DFT results

Compound & Symmetry & Functional & Remark & Result \\
\hline
KNaSe & No. 62 & r²SCAN+rVV10 & - & hydrostatic pressure coefficient of the energy gap 149 meV/GPa; computed ∂E$_{g}$/∂(ln V) -3.72 eV; computed direct-gap volume deformation potential a$_{V}$ -3.72 eV; K 24.9 GPa \\
Na$_{2}$InAlS$_{4}$ & No. 82 & r²SCAN+rVV10 & - & hydrostatic pressure coefficient of the energy gap 19.6 meV/GPa; computed ∂E$_{g}$/∂(ln V) -0.54 eV; computed direct-gap volume deformation potential a$_{V}$ -0.54 eV; K 27.6 GPa \\
Ba2PrNbO6 & R-3 & DFT (r2SCAN) & 4f levels left out & hydrostatic pressure coefficient of the energy gap 19.7 meV/GPa; computed ∂E$_{g}$/∂(ln V) -2.62 eV; computed direct-gap volume deformation potential a$_{V}$ -3.04 eV; K 133 GPa \\
Cu$_{2}$ZnGeSe$_{2}$S$_{2}$ & No. 31 & DFT (r2SCAN) & - & hydrostatic pressure coefficient of the energy gap 52.5 meV/GPa; computed ∂E$_{g}$/∂(ln V) -3.86 eV; computed direct-gap volume deformation potential a$_{V}$ -3.86 eV; K 73.6 GPa \\
monoclinic Li$_{6}$PS$_{5}$I & - & DFT (r2SCAN) & - & hydrostatic pressure coefficient of the energy gap -34.7 meV/GPa; computed ∂E$_{g}$/∂(ln V) 1.00 eV; computed direct-gap volume deformation potential a$_{V}$ 1.00 eV; K 28.8 GPa \\
double perovskite La$_{2}$ZnRhO$_{6}$ & - & DFT (r2SCAN) & - & hydrostatic pressure coefficient of the energy gap -6.9 meV/GPa; computed ∂E$_{g}$/∂(ln V) 1.12 eV; computed direct-gap volume deformation potential a$_{V}$ 0.57 eV; relative change in magnetic moment per unit volumetric strain, (dM/M)/(dV/V) 0.13; K 163 GPa \\
Cs2RbBAs2 & C2/c & r²SCAN+rVV10 & - & hydrostatic pressure coefficient of the energy gap 17.5 meV/GPa; computed ∂E$_{g}$/∂(ln V) -0.29 eV; computed direct-gap volume deformation potential a$_{V}$ -0.53 eV; K 16.5 GPa \\
cesium nickel fluoride & No. 166 & r²SCAN+U & - & hydrostatic pressure coefficient of the energy gap 29.3 meV/GPa; computed ∂E$_{g}$/∂(ln V) -1.45 eV; computed direct-gap volume deformation potential a$_{V}$ -1.72 eV; relative change in magnetic moment per unit volumetric strain, (dM/M)/(dV/V) 0.02; K 49.5 GPa \\
In$_{4}$As$_{3}$P & No. 25 & r²SCAN+rVV10 & - & hydrostatic pressure coefficient of the energy gap 87.3 meV/GPa; computed ∂E$_{g}$/∂(ln V) -5.47 eV; computed direct-gap volume deformation potential a$_{V}$ -5.47 eV; K 62.7 GPa \\
Eu$_{2}$PdH$_{4}$ & No. 62 & DFT (r2SCAN) & - & hydrostatic pressure coefficient of the energy gap -2.8 meV/GPa; computed ∂E$_{g}$/∂(ln V) 0.15 eV; computed direct-gap volume deformation potential a$_{V}$ 0.22 eV; relative change in magnetic moment per unit volumetric strain, (dM/M)/(dV/V) 0.01; K 54.8 GPa \\
AgSnGeO$_{5}$ & No. 15 & DFT (r2SCAN) & - & hydrostatic pressure coefficient of the energy gap 7.2 meV/GPa; computed ∂E$_{g}$/∂(ln V) -0.84 eV; computed direct-gap volume deformation potential a$_{V}$ -0.30 eV; relative change in magnetic moment per unit volumetric strain, (dM/M)/(dV/V) 0.03; K 117 GPa \\
RbAcTa$_{2}$O$_{7}$ & No. 123 & DFT (r2SCAN) & - & hydrostatic pressure coefficient of the energy gap 8.1 meV/GPa; computed ∂E$_{g}$/∂(ln V) -0.66 eV; K 81.9 GPa \\
LuV$_{2}$O$_{6}$ & No. 2 & r²SCAN+U & - & hydrostatic pressure coefficient of the energy gap -18.8 meV/GPa; computed ∂E$_{g}$/∂(ln V) 1.99 eV; computed direct-gap volume deformation potential a$_{V}$ 2.17 eV; relative change in magnetic moment per unit volumetric strain, (dM/M)/(dV/V) 0.43; K 105 GPa \\
CoS$_{6}$F$_{2}$ & No. 2 & r²SCAN+rVV10 & - & hydrostatic pressure coefficient of the energy gap -116 meV/GPa; computed ∂E$_{g}$/∂(ln V) 2.39 eV; computed direct-gap volume deformation potential a$_{V}$ 2.48 eV; relative change in magnetic moment per unit volumetric strain, (dM/M)/(dV/V) 0.09; K 20.6 GPa \\
lutetium molybdate & No. 113 & DFT (r2SCAN) & - & hydrostatic pressure coefficient of the energy gap 2.9 meV/GPa; computed ∂E$_{g}$/∂(ln V) -0.21 eV; computed direct-gap volume deformation potential a$_{V}$ -0.36 eV; K 71.7 GPa \\
BaFe$_{4}$Sb$_{2}$O$_{12}$ & No. 87 & r²SCAN+U & - & hydrostatic pressure coefficient of the energy gap -5.6 meV/GPa; computed ∂E$_{g}$/∂(ln V) 0.77 eV; computed direct-gap volume deformation potential a$_{V}$ 0.77 eV; relative change in magnetic moment per unit volumetric strain, (dM/M)/(dV/V) 0.08; K 136 GPa \\
KLiZnO2 & C2/m & DFT (r2SCAN) & - & hydrostatic pressure coefficient of the energy gap 67.4 meV/GPa; computed ∂E$_{g}$/∂(ln V) -4.51 eV; computed direct-gap volume deformation potential a$_{V}$ -4.51 eV; K 66.9 GPa \\
Ba$_{5}$P$_{2}$O$_{2}$ & No. 69 & r²SCAN+rVV10 & - & hydrostatic pressure coefficient of the energy gap 6.0 meV/GPa; computed ∂E$_{g}$/∂(ln V) -0.26 eV; computed direct-gap volume deformation potential a$_{V}$ -0.28 eV; K 42.7 GPa \\
BaLaON & No. 160 & DFT (r2SCAN) & - & hydrostatic pressure coefficient of the energy gap -49.8 meV/GPa; computed ∂E$_{g}$/∂(ln V) 4.66 eV; computed direct-gap volume deformation potential a$_{V}$ 4.66 eV; K 93.6 GPa \\
C15H10F2O & P-1 & r²SCAN+rVV10 & - & hydrostatic pressure coefficient of the energy gap -169 meV/GPa; computed ∂E$_{g}$/∂(ln V) 2.00 eV; computed direct-gap volume deformation potential a$_{V}$ 1.86 eV; K 11.8 GPa \\
BaGa$_{2}$Sb$_{2}$O$_{7}$ & No. 155 & DFT (r2SCAN) & - & hydrostatic pressure coefficient of the energy gap -42.3 meV/GPa; computed ∂E$_{g}$/∂(ln V) 2.33 eV; computed direct-gap volume deformation potential a$_{V}$ 1.14 eV; K 55.0 GPa \\
NaNbCl6 & P21/c & r²SCAN+rVV10 & - & hydrostatic pressure coefficient of the energy gap -29.0 meV/GPa; computed ∂E$_{g}$/∂(ln V) 0.42 eV; computed direct-gap volume deformation potential a$_{V}$ 0.27 eV; K 14.5 GPa \\
Sr$_{3}$Cu$_{2}$O$_{4}$F$_{2}$ & No. 139 & DFT (r2SCAN) & - & hydrostatic pressure coefficient of the energy gap 1.6 meV/GPa; computed ∂E$_{g}$/∂(ln V) -0.17 eV; computed direct-gap volume deformation potential a$_{V}$ -0.31 eV; relative change in magnetic moment per unit volumetric strain, (dM/M)/(dV/V) 0.21; K 105 GPa \\
Rb$_{3}$NiF$_{7}$ & No. 127 & r²SCAN+U & - & hydrostatic pressure coefficient of the energy gap -8.2 meV/GPa; computed ∂E$_{g}$/∂(ln V) 0.25 eV; computed direct-gap volume deformation potential a$_{V}$ 0.24 eV; K 30.8 GPa \\